Simulation summary

Task: estimate the r2SCANh result for Ba7 Ca1 O32 Sn12 (Cm).
Answer: unit cell volume 1643 Å³ and number of formula units Z 2

Task: estimate the PBE+D3(BJ) result for Bi2 Sb4 Te9 (P3̄m1).
Answer: cell volume V 479.3 Å³, number of formula units Z 1 and volume per atom 31.95 Å³

Q: What does PBEsol+D3 give for I2BrF (C2/m) (remark: doubtful: it relaxed to a cell whose proportions differ from the given one's by over 8%)?
A: The conventional cell volume (Z = 4) is 456.5 Å³ and the volume per atom is 28.53 Å³.

Task: estimate the HSE06 hybrid DFT result for AlB2-type ZrB₂.
Answer: cell volume (3 atoms) 30.46 Å³

Q: What does r2SCAN meta-GGA give for As2 B2 In1 P1 (P3m1)?
A: The unit cell volume is 104.1 Å³ and the number of formula units Z is 1.

Q: What does r2SCAN+rVV10 give for Ag1 Br3 Fr4 (Cmmm)?
A: The conventional cell volume is 812.8 Å³ and the number of formula units Z is 2.

Task: estimate the GGA-PBEsol result for Al1 Nb1 (Cmcm).
Answer: volume of the unit cell (8 atoms) 132.7 Å³ and volume per atom 16.59 Å³

Task: estimate the r2SCAN+rVV10 result for H1 Nb2 (C222).
Answer: unit cell volume (6 atoms) 77.76 Å³ and volume per atom 12.96 Å³

Task: estimate the HSE06+D3 result for Cs2SnTe3 (C2/m).
Answer: unit-cell volume (24 atoms) 1056 Å³ and volume per atom 43.99 Å³

Task: estimate the GGA-PBE result for As1 Ga2 N1 (P4̄m2).
Answer: unit-cell volume (Z = 1) 69.49 Å³ and volume per atom 17.37 Å³

Q: What does r2SCAN meta-GGA give for Ba9 C1 N10 Nb2 O1 (P1̄)?
A: The cell volume V (46 atoms) is 946.7 Å³.

Q: What does GGA-PBEsol give for Ca1 F1 Pt1 (R3̄m)?
A: The unit-cell volume (hexagonal axes, Z = 6) is 332.4 Å³.

Task: estimate the r2SCAN+rVV10 result for Ga1 S1 (P6̄2c).
Answer: volume of the unit cell (56 atoms) 1248 Å³

Q: What does r2SCAN meta-GGA give for As1 In1 O3 (Pnma)?
A: The cell volume V (20 atoms) is 251.3 Å³.

Task: estimate the PBEsol+D3(BJ) result for Ga2 Ge1 Se1 (I4̄2d).
Answer: unit cell volume 367.4 Å³ and number of formula units Z 4

Task: estimate the PET-OMAD-S (machine-learned potential) result for F4 K3 Rb1 (Pm3̄m).
Answer: cell volume 157.5 Å³ and number of formula units Z 1